Calculated properties

1. tetragonal V-Pd-Ga compound VPd9Ga2 (space group P4/mmm, no. 123): DFT-r2SCAN nearest neighbours (Pd–Ga) 2.71 Å, nearest neighbours (Pd–Pd) 2.71 Å, nearest neighbours (V–Pd) 2.71 Å
2. monoclinic Ni-Ir-Cu-Zn compound Ni2IrCu2Zn2 (space group C2/m, no. 12): DFT-r2SCAN nearest neighbours (Cu–Zn) 2.53 Å, nearest neighbours (Ni–Ir) 2.53 Å
3. Zr2N2Te (space group P63/mmc): DFT-r2SCAN nearest neighbours (Zr–N) 2.16 Å, nearest neighbours (Zr–Te) 3.10 Å
4. RaAt2 (space group Fm-3m): r2SCAN+rVV10 nearest neighbours (Ra–At) 3.74 Å